{"formula": "SnCa2Ba", "sg": "Cmcm", "xc": "DFT-r2SCAN", "elastic stiffness constant C44 [GPa]": 9.2, "elastic stiffness constant C55 [GPa]": 26.7, "elastic stiffness constant C66 [GPa]": 20.3}
{"formula": "ZrBi", "sg": "Cmcm", "xc": "DFT-r2SCAN", "elastic stiffness constant C44 [GPa]": 37.9, "elastic stiffness constant C55 [GPa]": 70.0, "elastic stiffness constant C66 [GPa]": 68.4}
{"formula": "Sb2TeS2", "sg": "C2/m", "xc": "r²SCAN+rVV10", "elastic stiffness constant C11 [GPa]": 29.4, "elastic stiffness constant C12 [GPa]": 14.1, "elastic stiffness constant C13 [GPa]": 7.6, "elastic stiffness constant C22 [GPa]": 73.1, "elastic stiffness constant C23 [GPa]": 9.5, "elastic stiffness constant C33 [GPa]": 23.0}
{"formula": "Y4C2TeSe", "sg": "P-6m2", "xc": "DFT-r2SCAN", "elastic stiffness constant C11 [GPa]": 175, "elastic stiffness constant C12 [GPa]": 54.8, "elastic stiffness constant C13 [GPa]": 54.2, "elastic stiffness constant C33 [GPa]": 199, "elastic stiffness constant C44 [GPa]": 68.7}
{"formula": "C13H18N4S", "sg": "P-1", "xc": "r²SCAN+rVV10", "elastic stiffness constant C44 [GPa]": 5.1, "elastic stiffness constant C55 [GPa]": 4.4, "elastic stiffness constant C66 [GPa]": 2.8, "elastic stiffness constant C14 [GPa]": -0.8, "elastic stiffness constant C15 [GPa]": 0.8, "elastic stiffness constant C16 [GPa]": 0.8}
{"formula": "IrRu5Sc6", "sg": "Immm", "xc": "DFT-r2SCAN", "elastic stiffness constant C44 [GPa]": 50.6, "elastic stiffness constant C55 [GPa]": 90.2, "elastic stiffness constant C66 [GPa]": 50.9}
{"formula": "C8H10BaN2O7", "sg": "C2/c", "xc": "r²SCAN+rVV10", "elastic stiffness constant C11 [GPa]": 48.6, "elastic stiffness constant C12 [GPa]": 23.9, "elastic stiffness constant C13 [GPa]": 30.0, "elastic stiffness constant C22 [GPa]": 39.6, "elastic stiffness constant C23 [GPa]": 26.4, "elastic stiffness constant C33 [GPa]": 52.7}
{"formula": "terbium monotelluride", "sg": "Fm-3m", "xc": "r²SCAN+rVV10", "elastic stiffness constant C11 [GPa]": 185, "elastic stiffness constant C12 [GPa]": 15.0, "elastic stiffness constant C44 [GPa]": 8.7}
{"formula": "Al5Zn2Ta", "sg": "C2/m", "xc": "DFT-r2SCAN", "remark": "elastically unstable", "elastic stiffness constant C46 [GPa]": -6.6}
{"formula": "RuCa2Si2", "sg": "C2/m", "xc": "DFT-r2SCAN", "elastic stiffness constant C11 [GPa]": 77.0, "elastic stiffness constant C12 [GPa]": 45.1, "elastic stiffness constant C13 [GPa]": 34.6, "elastic stiffness constant C22 [GPa]": 151, "elastic stiffness constant C23 [GPa]": 38.4, "elastic stiffness constant C33 [GPa]": 165}
{"formula": "Pd3NiTi2HfAs4", "sg": "Pm", "xc": "DFT-r2SCAN", "elastic stiffness constant C44 [GPa]": 55.6, "elastic stiffness constant C55 [GPa]": 56.9, "elastic stiffness constant C66 [GPa]": 73.2, "elastic stiffness constant C15 [GPa]": 3.5, "elastic stiffness constant C25 [GPa]": -4.6, "elastic stiffness constant C35 [GPa]": 5.5}
{"formula": "CuEuSeF", "sg": "P4/nmm", "xc": "DFT-r2SCAN", "elastic stiffness constant C11 [GPa]": 128, "elastic stiffness constant C12 [GPa]": 35.8, "elastic stiffness constant C13 [GPa]": 51.9, "elastic stiffness constant C33 [GPa]": 88.6, "elastic stiffness constant C44 [GPa]": 27.6, "elastic stiffness constant C66 [GPa]": 24.8}
{"formula": "Ba2OF2", "sg": "Ibam", "xc": "DFT-r2SCAN", "elastic stiffness constant C44 [GPa]": 10.2, "elastic stiffness constant C55 [GPa]": 22.5, "elastic stiffness constant C66 [GPa]": 8.0}
{"formula": "IrTi4Hf", "sg": "C2/m", "xc": "DFT-r2SCAN", "elastic stiffness constant C46 [GPa]": 9.9}
{"formula": "InAu5La", "sg": "I-4m2", "xc": "DFT-r2SCAN", "elastic stiffness constant C11 [GPa]": 153, "elastic stiffness constant C12 [GPa]": 97.3, "elastic stiffness constant C13 [GPa]": 83.4, "elastic stiffness constant C33 [GPa]": 190, "elastic stiffness constant C44 [GPa]": 17.7, "elastic stiffness constant C66 [GPa]": 30.5}
{"formula": "CaLaNiIr", "sg": "Amm2", "xc": "DFT-r2SCAN", "elastic stiffness constant C11 [GPa]": 98.1, "elastic stiffness constant C12 [GPa]": 30.1, "elastic stiffness constant C13 [GPa]": 42.9, "elastic stiffness constant C22 [GPa]": 85.5, "elastic stiffness constant C23 [GPa]": 42.0, "elastic stiffness constant C33 [GPa]": 76.8}